{"formula": "As1 Ca1 P1 Rb2 Sr1", "sg": "#25", "case": "m/n superlattice, m = 1, n = 1", "xc": "HSE", "hole eff. mass (directional harmonic avg.) [m0]": 1.006}
{"formula": "Br1 Cr1 Se1", "sg": "#59", "case": "two-dimensional structure, 2-layer stack", "xc": "r2SCAN+rVV10", "surface EA [eV]": 5.70}
{"formula": "Sr3CaS4", "sg": "Cmmm", "case": "holes", "xc": "HSE06 with spin–orbit coupling", "maximum PF/τ at room temperature [×10¹⁰ W/(m K² s)]": 10, "maximum PF/τ at 600 K [×10¹⁰ W/(m K² s)]": 32, "maximum PF/τ at 900 K [×10¹⁰ W/(m K² s)]": 55}
{"formula": "Sr4Ni3C5", "sg": "C2/m", "xc": "r²SCAN", "mean Bader effective charge Q_B of Sr [e]": 1.40, "mean Bader effective charge Q_B of Ni [e]": -0.21, "mean Bader effective charge Q_B of C [e]": -1.00}
{"formula": "SrCeCuTe3", "sg": "Cmcm", "xc": "r2SCAN+rVV10", "NN Cu–Te separation [Å]": 2.64, "NN Ce–Te separation [Å]": 3.14, "NN Sr–Te separation [Å]": 3.34}
{"formula": "In2 S2 Te2 Zn1", "sg": "#1", "xc": "r2SCAN+rVV10 and r2SCAN", "electron Fröhlich coupling constant": 0.406, "stabilisation energy of the electron polaron [meV]": 11, "electron polaron mass [m0]": 0.17, "Frohlich coupling strength for holes": 0.821, "binding energy of the hole polaron [meV]": 23, "average energy of the polar longitudinal-optic modes [meV]": 28}
{"formula": "Gd1 In7 Se20", "sg": "#4", "xc": "HSE", "computed bandgap [eV]": 1.96}
{"formula": "Ag1 Dy1 S4 Zr1", "sg": "#74", "xc": "r2SCAN shifted to the HSE06 gap", "zero-frequency electronic refractive index": 2.68, "high-frequency relative permittivity": 7.16, "refractive index at 589 nm": 3.00, "long-wavelength Δn": 0.059, "Δn at 589 nm": 0.047, "photon energy hν at the 1 per micron onset of direct absorption [eV]": 1.70}
{"formula": "In1 Pt2 Sb1 Ti2", "sg": "#122", "xc": "r²SCAN", "ordinary refractive index": 4.377, "refractive index n_c (E ∥ c)": 4.376}
{"formula": "Cd3 S1 Se2", "sg": "#9", "case": "holes", "xc": "HSE06 with spin–orbit coupling", "Seebeck coefficient α for a doping density of 1e+18/cm³ at 900 K [μV K⁻¹]": 686, "Seebeck coefficient α for a doping density of 1e+19/cm³ at 900 K [μV K⁻¹]": 488, "Seebeck coefficient α for a doping density of 1e+20/cm³ at 900 K [μV K⁻¹]": 295, "Seebeck coefficient α for a doping density of 1e+21/cm³ at 900 K [μV K⁻¹]": 129}
{"formula": "Cd2 S4 Se1 Zn3", "sg": "#44", "xc": "GGA-PBEsol", "remark": "doubtful", "average ε_∞": 6.546, "average κ_L at room temperature [W/m·K]": 8.382, "directionally averaged lattice thermal conductivity at room temperature without isotope scattering [W/m·K]": 8.714, "directionally averaged long-wavelength refractive index": 2.558}
{"formula": "NiPd2", "sg": "I4/mmm", "case": "(102) surface", "xc": "r²SCAN", "electron work function [eV]": 4.73}
{"formula": "Ag1 Cl2 I1 Pb1", "sg": "#11", "xc": "r2SCAN+rVV10", "in-plane m_e* [m0]": 0.65, "electron density-of-states effective mass [m0]": 0.85, "conduction-band effective DOS at room temperature [per cm³]": 2e+19, "energy separation to the next conduction band [eV]": 0.38, "hole effective mass m_h* [m0]": 0.80, "in-plane hole mass [m0]": 0.64}
{"formula": "Au1 Co2 V2", "sg": "#127", "xc": "r²SCAN", "T_N [K]": 164, "mean-field ordering temperature [K]": 205, "width of the magnon spectrum [meV]": 153}
{"formula": "In2 Rh3 Sc2", "sg": "#166", "xc": "r²SCAN", "average Bader volume of Sc [Å^3]": 10.5, "average Bader volume of Rh [Å^3]": 21.9, "average Bader volume of In [Å^3]": 20.6}
{"formula": "In1 Sc1 Se2", "sg": "#194", "xc": "GGA-PBEsol", "cell volume per atom [A^3/atom]": 24.1}
{"formula": "DyCo(CN)6·4H2O", "sg": "#63", "xc": "r2SCAN+rVV10", "phonon free energy at 50 K [meV/atom]": 165, "phonon free energy at 100 K [meV/atom]": 164, "phonon free energy at 200 K [meV/atom]": 156, "phonon free energy at 298 K [meV/atom]": 142, "phonon free energy at 600 K [meV/atom]": 72, "phonon free energy at 1000 K [meV/atom]": -66}
{"formula": "(01-18)-oriented Be1 Te2 Zn1 surface", "sg": "#160", "xc": "r2SCAN+rVV10", "surface energy σ [J m⁻²]": 0.48}
{"formula": "half-Heusler HfCoBi", "xc": "r²SCAN", "remark": "signs depend on the cell's orientation", "piezoelectric coefficient d14 [pC/N]": -10.7}
{"formula": "In2 Ta3 Te6", "sg": "#155", "xc": "r2SCAN+rVV10", "volume-normalized absorption cross section of a small nanosphere in water (400–700 nm) [μm²/μm³]": 9.3, "volume-normalized absorption cross section of a small nanosphere in water (700–1350 nm) [μm²/μm³]": 2.8}
{"formula": "Ca2 O4 Ti1", "sg": "#62", "case": "Ca interstitial", "xc": "r2SCAN with HSE06 band edges", "remark": "further charges may be stable", "ZPL (h⁺ capture at q = +1) [eV]": 4.51, "relaxation energy for hole capture in charge state +1 [eV]": 1.12, "mean phonon energy ħω for hole capture at q = +1 [meV]": 68, "lower bound on the HR factor for hole capture at charge +1": 16.4, "classical hole capture barrier (q = +1) [eV]": 2.55, "PL band maximum ħω_max for radiative capture of a VBM hole in charge state +1 [eV]": 3.39}
{"formula": "Ba2 Cu2 In1", "sg": "#71", "xc": "PET-OMat-S (machine-learned potential)", "remark": "doubtful: it relaxed to a cell whose proportions differ from the given one's by over 8%", "wavenumber of the lowest-lying optical phonon at the Brillouin zone centre (negative if imaginary) [cm-1]": 26.33}
{"formula": "Ir1 Ru7", "sg": "#42", "xc": "GGA-PBEsol", "wavenumber of the lowest-lying optical phonon at the Brillouin zone centre (negative if imaginary) [cm-1]": 135.5, "electron-phonon coupling constant λ": 0.416, "electron mean free path λ (300 K) [nm]": 8.390}
{"formula": "Ni3Rh2", "sg": "R-3m", "xc": "r²SCAN", "magnetic moment at the Rh site [Bohr magnetons]": 0.61}